- ScSbTe3 in Pnma: DFT (r2SCAN) cell volume V (Z = 4) 675.8 Å³
- ZnSiN₂ in R3m: DFT-PBE cell volume V (hexagonal axes) 130.1 Å³, number of atoms in the cell 12
- Cu₂Au₂Ag in C2/c: hybrid DFT (HSE06) cell volume V 309.8 Å³, number of formula units Z 4, volume per atom 15.49 Å³
- Ta₃C₂ in P6₃/mmc: DFT-PBEsol cell volume V (Z = 2) 130.8 Å³, volume per atom 13.08 Å³
- Ba₂CdWO₆ in C2/m: hybrid DFT (HSE06) cell volume V (Z = 2) 291.2 Å³
- GdCrO₃ in Imma: r2SCAN+U cell volume V (Z = 4) 223.4 Å³, volume per atom 11.17 Å³
- Mn₃Ge in Pm-3m: DFT (LDA) cell volume V (4 atoms) 45.07 Å³
- CoTaTe₅ in Cmcm: r2SCAN+rVV10 cell volume V (Z = 4) 728.3 Å³, volume per atom 26.01 Å³
- Ag₂HPS₄ in P1: DFT-PBEsol cell volume V (Z = 1) 150.4 Å³
- Y₃Sc₃FeP₂ in Amm2: LAK cell volume V (Z = 2) 392.6 Å³, volume per atom 21.81 Å³
- TlTi2Br6 in C2/m: r2SCAN+U+rVV10 cell volume V (Z = 2) 577.3 Å³
- ZrSc2Pt3Zn3 in Amm2: BEEF-vdW cell volume V 321.4 Å³, number of atoms in the cell 18
- MgHg₄Se₅ in I-4: DFT-PBEsol cell volume V 565.5 Å³, number of formula units Z 2
- Zr₃₆InGe₁₇N₁₈ in P-6m2: DFT (r2SCAN) cell volume V (Z = 1) 1148 Å³, volume per atom 15.95 Å³
- LiY₃S₃TeSe in P-6: DFT-PBEsol cell volume V (Z = 1) 319.2 Å³
- Ge₂Si₃ in Cm: GFN1-xTB (tight binding) cell volume V 457.0 Å³, number of formula units Z 4